| crystal | space group | case | theory | remark | result | experiment |
|---|---|---|---|---|---|---|
| tetragonal Ga2GeTe | I-42d | holes | HSE06 + spin-orbit coupling | - | Seebeck coefficient at 900 K and a carrier concentration of 1e+18 cm⁻³ 582 μV/K; Seebeck coefficient at 900 K and a carrier concentration of 1e+19 cm⁻³ 395 μV/K; Seebeck coefficient at 900 K and a carrier concentration of 1e+20 cm⁻³ 216 μV/K; Seebeck coefficient at 900 K and a carrier concentration of 1e+21 cm⁻³ 91 μV/K | - |
| monoclinic Mn2Nb2O7 | C2/m | (010) facet, outermost layer Mn, subsurface 2 O | r2SCAN+U | - | direction-averaged surface stress (tensile positive) 0.8 N/m | - |
| SrNpTaO6 | P-31c | - | r²SCAN | - | electron DOS mass m_de 12 m₀; effective density of states at the conduction band edge at 300 K 1e+21 cm^-3; energy separation to the next conduction band of the same spin 0.00 eV; E_CBM(opposite spin) − E_CBM 0.55 eV; hole effective mass m_h* 40 m₀; m_h* (DOS) 11 m₀ | - |
| SrCaZn2 | P4/mmm | - | r²SCAN | - | formation enthalpy -0.18 eV atom⁻¹ | - |
| rhombohedral CaHg2TeO6 | R-3 | - | r²SCAN | - | energy above the convex hull 1 meV per atom; atomisation energy per atom 3.58 eV atom⁻¹; theoretical density 8.25 g/cm3; formation energy with SOC -1.335 eV atom⁻¹ | - |
| tetragonal FeNi5Al | P4/mmm | - | PBEsol | not the ground state | volume 11.7 Å^3/atom | - |
| tetragonal ZrTa2Rh | P4mm | - | r²SCAN | metallic, and in good metals electrons carry most of the heat | ratio of bulk modulus to shear modulus 3.07; longitudinal acoustic velocity 4.55 km/s; shear-wave speed c_s 2.17 km/s; average sound velocity 2.44 km/s; Debye temperature 278 K; κ_L,min 0.73 W/m-K | - |
| YAuO3 | P21/m | at 600 K | r²SCAN | - | median group velocity v_g of the heat carriers in the most thermally resistive direction 1.5 km/s; median lifetime of heat-carrying phonons along the direction of lowest thermal conductivity 6.4 ps | - |
| monoclinic KTlGeO4 | P21/m | - | HSE06 | - | calculated band-gap energy 2.65 eV | - |
| KLi2ScI6 | R3 | - | r2SCAN+rVV10 | - | principal component of the electric field gradient at the potassium site 0.29 ×10²¹ V/m²; asymmetry parameter η of the K EFG tensor 0.00; size of the K NMR quadrupolar coupling C_Q 0.418 MHz; highest nuclear quadrupole resonance frequency of potassium 0.209 MHz; principal component of the electric field gradient at the scandium site 0.00 ×10²¹ V/m² | - |
| tetragonal Zr2Si | I4/mcm | - | r2SCAN with the coupling to phonons | - | Sommerfeld constant from r2SCAN with any spin-orbit coupling correction included 3.84 mJ/(mol K²) | - |
| monoclinic Rb2Tl3OsO6 | C2/m | - | r²SCAN | - | magnetic moment on the osmium atom 0.45 μ_B | - |
| triclinic IrBi2 | P-1 | - | r2SCAN+D4 | - | calculated band-gap energy 0.00 eV | IrBi2 (monoclinic, P21/c): band gap 0 eV (a metal, no gap) |
| rhombohedral In5Ga2N7 | R3m | - | GFN1-xTB (tight binding) | - | G_VRH 34.05 GPa; Hill-averaged Young's modulus 89.74 GPa; elastic stiffness c11 128.1 GPa; elastic stiffness c12 58.15 GPa; elastic stiffness c13 55.41 GPa; elastic stiffness c33 144.9 GPa | - |
| Al2Am6SiS14 | P3 | - | r²SCAN | - | mean Al Bader volume 4.8 Å^3; mean Am Bader volume 20.0 Å^3; mean Si Bader volume 5.4 Å^3; mean S Bader volume 26.6 Å^3 | - |
| Cr5Si3 | I4/mcm | - | B3LYP | - | magnetization M 0.05 μB/atom | - |